Formula; Space group; System; Functional; Remark; Result
orthorhombic UO₂Cl₂; Pnma; Cl interstitial; r²SCAN with HSE06 band edges; further charges may be stable; ZPL position for hole capture by a center of charge -1 1.88 eV
zinc-blende InP; -; Ti at the In position; r²SCAN+rVV10 with HSE06 band edges; -; "ZPL position for hole capture by a center of charge 0 0.88 eV; reorganization energy for hole capture by the q = 0 defect 0.13 eV; average vibrational quantum for hole capture by a center of charge 0 35 meV; lower limit of the Huang-Rhys parameter for hole capture at q = 0 3.8; classical hole capture barrier from the configuration coordinate diagram (initial charge 0) 1.07 eV; luminescence band maximum for radiative capture of a hole by the defect with charge 0 0.75 eV"
rutile (TiO₂); -; Rh at the Ti position; HSE06; -; "ZPL (e⁻ capture at q = 0) 2.23 eV; relaxation energy for electron capture in charge state 0 0.70 eV; mean phonon energy ħω for electron capture at q = 0 85 meV; lower-bound estimate of the Huang–Rhys parameter S for electron trapping in charge state 0 8.3; classical ΔE_b for nonradiative electron capture at charge 0 0.83 eV; peak emission energy E_em for electron capture at charge 0 (if radiative) 1.53 eV"
triclinic Pb₄Zr₃TiO₁₂; P1; Ti-on-Zr antisite, 1a (0.14, 0.69, 0.37); r²SCAN with HSE06 band edges; -; "ZPL position for hole capture by a center of charge -1 3.48 eV; reorganization energy for hole capture by the q = -1 defect 0.49 eV; average vibrational quantum for hole capture by a center of charge -1 60 meV; classical hole capture barrier from the configuration coordinate diagram (initial charge -1) 4.53 eV; luminescence band maximum for radiative capture of a hole by the defect with charge -1 2.99 eV; emission FWHM at room temperature for hole capture in charge state -1 0.45 eV"
tetragonal Sc₂TeO₆; P4₂/mnm; Te-on-Sc antisite; r²SCAN with HSE06 band edges; further charges may be stable; "ZPL (e⁻ capture at q = +3) 2.34 eV; relaxation energy for electron capture in charge state +3 0.97 eV; mean phonon energy ħω for electron capture at q = +3 63 meV; lower-bound estimate of the Huang–Rhys parameter S for electron trapping in charge state +3 15.4; classical ΔE_b for nonradiative electron capture at charge +3 0.49 eV; peak emission energy E_em for electron capture at charge +3 (if radiative) 1.37 eV"
monoclinic CaIn₂F₈; C2/m; In interstitial; r²SCAN with HSE06 band edges; further charges may be stable; "ZPL position for hole capture by a center of charge +1 4.41 eV; reorganization energy for hole capture by the q = +1 defect 1.71 eV; average vibrational quantum for hole capture by a center of charge +1 38 meV; lower limit of the Huang-Rhys parameter for hole capture at q = +1 44.9; classical hole capture barrier from the configuration coordinate diagram (initial charge +1) 1.07 eV; luminescence band maximum for radiative capture of a hole by the defect with charge +1 2.70 eV"
orthorhombic CsYCdSe₃; Cmcm; F at the Se position, 8f (0, 0.38, 0.54); r²SCAN+rVV10 with HSE06 band edges; further charges may be stable; "ZPL position for hole capture by a center of charge -1 1.94 eV; reorganization energy for hole capture by the q = -1 defect 0.81 eV; average vibrational quantum for hole capture by a center of charge -1 20 meV; lower limit of the Huang-Rhys parameter for hole capture at q = -1 40.7; classical hole capture barrier from the configuration coordinate diagram (initial charge -1) 0.40 eV; luminescence band maximum for radiative capture of a hole by the defect with charge -1 1.14 eV"
tetragonal BaMgBiF; P4/nmm; O at the Bi position; r²SCAN+rVV10 with HSE06 band edges; -; "ZPL position for hole capture by a center of charge 0 1.26 eV; reorganization energy for hole capture by the q = 0 defect 0.45 eV; average vibrational quantum for hole capture by a center of charge 0 31 meV; lower limit of the Huang-Rhys parameter for hole capture at q = 0 14.8; classical hole capture barrier from the configuration coordinate diagram (initial charge 0) 0.35 eV; luminescence band maximum for radiative capture of a hole by the defect with charge 0 0.80 eV"